DFT results

tetragonal ordered Sr$_{0.5}$Ca$_{0.5}$O (No. 123) by r2SCAN+D4 -> direction-averaged optical dielectric constant 3.533, directionally averaged long-wavelength refractive index 1.880, signed birefringence (n$_ε$ − n$_ω$) 0.001
Mg2Zn3O5 (Imm2) by r²SCAN -> direction-averaged optical dielectric constant 3.611, directionally averaged long-wavelength refractive index 1.900
cubic TaK$_3$S$_4$ (No. 217) by EV93 -> direction-averaged optical dielectric constant 3.467, directionally averaged long-wavelength refractive index 1.862, signed birefringence (n$_ε$ − n$_ω$) 0.000
monoclinic Ga$_2$In$_3$Sc$_3$N$_8$ (No. 10) by r2SCAN+D3(BJ) -> direction-averaged optical dielectric constant 8.366, directionally averaged long-wavelength refractive index 2.892
CaC2-type BaO$_2$ by PBEsol -> direction-averaged optical dielectric constant 3.674, directionally averaged long-wavelength refractive index 1.917, signed birefringence (n$_ε$ − n$_ω$) 0.068; vs lab value: refractive index = 1.85 (at 589 nm, greatest principal value)
tetragonal Rb$_2$SeCl$_4$I$_2$ (No. 139) by r2SCAN+D4 -> direction-averaged optical dielectric constant 4.223, directionally averaged long-wavelength refractive index 2.055
triclinic ordered Hf$_{0.25}$Zr$_{0.75}$O$_2$ (No. 1) by r²SCAN -> direction-averaged optical dielectric constant 4.955, directionally averaged long-wavelength refractive index 2.226
tetragonal Cs$_2$SeI$_4$ (No. 139), (001) biaxial strain, ε$_∥$ = +2.4%, ε$_⊥$ = 0 by SOGGA -> direction-averaged optical dielectric constant 3.534, directionally averaged long-wavelength refractive index 1.880
K3HCl2 (P-3m1) by PBEsol+D3(BJ) -> direction-averaged optical dielectric constant 2.492, directionally averaged long-wavelength refractive index 1.579, signed birefringence (n$_ε$ − n$_ω$) -0.004
BeO (F-43m) by PBEsol -> direction-averaged optical dielectric constant 3.134, lattice thermal conductivity (κ$_{xx}$ + κ$_{yy}$ + κ$_{zz}$)/3 at room temperature 433.2 W/m·K, directionally averaged lattice thermal conductivity at room temperature without isotope scattering 444.5 W/m·K, directionally averaged long-wavelength refractive index 1.770, signed birefringence (n$_ε$ − n$_ω$) 0.000; vs lab value: BeO (P63mc): electronic permittivity = 3 (optical dielectric constant), thermal conductivity = 260 W/(m K) (ceramic, 293 K), size of the birefringence = 0.014 (single crystal); BeO (bromellite (wurtzite type), P63mc): refractive index = 1.719 (at 589 nm)
monoclinic Cd$_2$Mg$_2$STe$_3$ (No. 8), (001) biaxial strain, ε$_∥$ = -3.6%, ε$_⊥$ = 0 by PBEsol (remark: doubtful) -> direction-averaged optical dielectric constant 6.639, directionally averaged long-wavelength refractive index 2.577
orthorhombic CsHO (No. 36), ε$_{biax}$ = +1.5% in the (001) plane by AK13 -> direction-averaged optical dielectric constant 2.486, directionally averaged long-wavelength refractive index 1.577